According to DFT-LDA, SnSi7 (tin silicide) (R3m) has a cell volume V (hexagonal axes) of 504.7 Å³, a number of formula units Z of 3 and a volume per atom of 21.03 Å³. According to r2SCAN meta-GGA, SrAu5Ga (I-4m2) has a cell volume V of 277.3 Å³, a number of atoms in the cell of 14 and a volume per atom of 19.81 Å³. At the GAM level, Ti2Au2CuZnAl2 (P-4m2) shows a cell volume V (Z = 1) of 127.6 Å³. According to HSEsol, marcasite FeTe2 (Pnnm) has a cell volume V of 122.5 Å³ and a number of formula units Z of 2. At the DFT (PBE) level, the Ag-Cu-Sn compound Ag3Cu3Sn2 (Pmm2) shows a cell volume V of 137.2 Å³, a number of formula units Z of 1 and a volume per atom of 17.15 Å³. At the DFT (PBE) level, potassium tetrafluoroargentate(II) (K2AgF4) (Cmmm) shows a cell volume V (Z = 2) of 276.4 Å³. According to r2SCAN meta-GGA, La3Au5Si2 (Cmcm) has a cell volume V (40 atoms) of 927.6 Å³. At the DFT (PBEsol) level, ordered Mg0.2Zn0.8S0.2Te0.8 (I-4m2) shows a cell volume V of 540.1 Å³ and a number of atoms in the cell of 20.